First-principles data

Sc₅HfN₅ (C2/m) by r²SCAN => cell volume V 275.4 Å³, number of atoms in the cell 22
Mn7Ni (I4/mmm) by MACE-MPA-0 (machine-learned potential) (remark: not the ground state) => cell volume V 180.7 Å³, number of atoms in the cell 16, volume per atom 11.29 Å³
SnBiSb₂ (R3m) by r²SCAN+rVV10 => cell volume V (hexagonal axes) 370.9 Å³, number of atoms in the cell 12
rock-salt InN (Fm-3m) by r²SCAN => cell volume V (Z = 4) 100.9 Å³
SrB8O7N4 (C2) by r²SCAN => cell volume V 422.0 Å³, number of atoms in the cell 40
Mg₄V₆WO₁₆ (I4̄3m) by PBE+U => cell volume V 832.7 Å³, number of atoms in the cell 54
MgSnSe₂ (P3̄m1) by PET-OMAD-S (machine-learned potential) => cell volume V 94.62 Å³, number of formula units Z 1, volume per atom 23.65 Å³
RbKAuAs (P2₁/m) by r²SCAN => cell volume V (8 atoms) 249.7 Å³
Sc₂TaGaC₂ (P6₃/mmc) by r²SCAN => cell volume V (Z = 2) 174.8 Å³
AgPbBr₃ (P1) by GGA-PBEsol => cell volume V (Z = 1) 177.6 Å³
TaNb2S6 (Cm) by rVV10 => cell volume V (Z = 2) 360.7 Å³
B2 CuZn by r²SCAN => cell volume V (2 atoms) 24.97 Å³, volume per atom 12.49 Å³
Au4Ag (C2/m) by r²SCAN+rVV10+SOC => cell volume V 170.1 Å³, number of formula units Z 2
NiSbS (P213) by r²SCAN => cell volume V 208.4 Å³, number of atoms in the cell 12
Sc₃Ru₃Ge₂Si (P6̄2m) by DFT-LDA => cell volume V (9 atoms) 136.3 Å³
NaMn2O4 (Pmma) by r²SCAN+U => cell volume V (14 atoms) 164.4 Å³
Y₂AgGe (Amm2) by GGA-PBEsol => cell volume V (Z = 2) 186.5 Å³, volume per atom 23.31 Å³
RhSn₂ (I4/mcm) by OFR2 => cell volume V 233.2 Å³, number of formula units Z 4
La₂NiIr (Cm) by AM05 => cell volume V (8 atoms) 214.9 Å³
YZn₉Al₂ (I4₁/amd) by r²SCAN => cell volume V 753.6 Å³, number of atoms in the cell 48, volume per atom 15.70 Å³
PdAu₂Cu₃Sn₆ (R3) by GGA-PBEsol => cell volume V (hexagonal axes) 718.5 Å³, number of atoms in the cell 36
Ac3BiS3 (Cc) by r²SCAN+rVV10 => cell volume V (28 atoms) 821.0 Å³
Cd₆S₂Se₃Te (P3m1) by GGA-PBEsol => cell volume V (12 atoms) 336.0 Å³
TiZr₃O₈ (Pmm2) by SevenNet-l3i5 (machine-learned potential) => cell volume V 137.6 Å³, number of formula units Z 1, volume per atom 11.47 Å³
InCu₃O₂ (P2) by GGA-PBE => cell volume V 193.9 Å³, number of formula units Z 2
SrCu₂Te₂ (I4/mmm) by PBEsol+D3 => cell volume V 232.2 Å³, number of formula units Z 2, volume per atom 23.22 Å³
UCuGe (P6̄m2) by GGA-PBEsol => cell volume V 54.99 Å³, number of atoms in the cell 3, volume per atom 18.33 Å³
Ag₄SnSb (P4/mmm) by r²SCAN => cell volume V 122.3 Å³, number of atoms in the cell 6
Pr2GaAl2Ge (Pmm2) by r²SCAN+rVV10 => cell volume V (6 atoms) 138.4 Å³
TiNi7 (P-6m2) by GGA-PBEsol => cell volume V 86.62 Å³, number of atoms in the cell 8
Ga₂Al₄PNAs₄ (Cm) by PET-OMAD-S (machine-learned potential) => cell volume V 478.0 Å³, number of atoms in the cell 24
Zn₃Al (Cmmm) by r²SCAN+SOC => cell volume V 118.8 Å³, number of atoms in the cell 8